Simulation summary

monoclinic B3Ca4O10Y (#8), electron transport; r2SCAN + spin-orbit coupling; 900 K Seebeck coefficient when doped to 1e+18 carriers per cubic centimeter -621 uV/K; 900 K Seebeck coefficient when doped to 1e+19 carriers per cubic centimeter -424 uV/K; 900 K Seebeck coefficient when doped to 1e+20 carriers per cubic centimeter -235 uV/K; 900 K Seebeck coefficient when doped to 1e+21 carriers per cubic centimeter -79 uV/K
tetragonal Br2HTl (#140); DFT-PBEsol; C13 13.64 GPa; C33 18.36 GPa; C44 6.65 GPa; Poisson's ratio ν_H in the Hill approximation 0.326; longitudinal acoustic velocity (polycrystalline average) 2.204 km s⁻¹; isotropic aggregate V_S 1.121 km s⁻¹
trigonal Ga2Mg2Se5 (#164); r2SCAN + spin-orbit coupling (remark: The undoped crystal's own electrons and holes change the coefficient by 10 μV/K or more up to 10¹⁸ per cm³ at 900 K, and the second set's often at heavier doping and lower temperature too. Those values hang on the gap, and on giving electrons and holes the same relaxation time. r2SCAN usually makes a gap too narrow. HSE06 gives these bands a gap of 1.24 eV); thermopower S (undoped, a direction, 600 K) -541 uV/K; thermopower S (undoped, a direction, 900 K) -384 uV/K; intrinsic Seebeck coefficient along the c axis at 600 K -754 uV/K; intrinsic Seebeck coefficient along the c axis at 900 K -508 uV/K
rhombohedral B2CaO6Pt (#148), at T = 600 K; DFT-r2SCAN; median mean free path of heat carriers 26 nm; median phonon group velocity (heat-carrying modes) 3.3 km s⁻¹; median τ_ph (heat carriers) 7.1 ps
tetragonal AlHf4Ru5 (#123); DFT-r2SCAN; Bader partial charge averaged over Hf sites 1.58 e; Bader partial charge averaged over Ru sites -1.61 e; Bader partial charge averaged over Al sites 1.69 e
LaY2Mg3Ir2Pd (Amm2); DFT-r2SCAN (remark: metallic, and in good metals electrons carry most of the heat); bulk/shear modulus ratio 2.69; speed of sound (longitudinal) 4.12 km s⁻¹; transverse speed of sound 2.05 km s⁻¹; average acoustic velocity 2.31 km s⁻¹; Debye temp. 247 K; κ_min 0.59 W/(m K)
orthorhombic BeNa2Te2 (#72); r2SCAN+rVV10 shifted to the HSE06 gap; real part of the refractive index for E ∥ a at 589 nm 2.44; RI at 589 nm (along b) 2.46; refractive index n_c at 589 nm 2.57
tetragonal AuCLa2Rh (#123); r2SCAN+D3(BJ)+SOC; average DOS within approximately ±0.2 eV of the Fermi level 0.435 states/eV per atom
orthorhombic GeNi3Y4 (#25); DFT-r2SCAN; Y 4d PDOS per atom integrated over occupied states 2.1; mean energy of the filled yttrium 4d states measured from the Fermi level -1.98 eV; Ni 3d PDOS per atom integrated over occupied states 8.9; mean energy of the filled nickel 3d states measured from the Fermi level -1.88 eV; Ge 4s PDOS per atom integrated over occupied states 1.3; mean energy of the filled germanium 4s states measured from the Fermi level -8.74 eV
Pb2ZnWO6 (I4/m); DFT-HSE06; calculated direct gap E_g,dir 3.647 eV; optical transition energy (median) 6.778 eV
orthorhombic B3NbW2 (#63); r2SCAN+D4; crystal density 12.90 g/cm^3; energy above the lowest-energy combination of other phases 1 meV/atom; electronic density of states at the Fermi level N(E_F) 0.34 per eV per atom
SrIr5Ge3 (Pnma); DFT-r2SCAN; average volume per atom 16.5 Å³/atom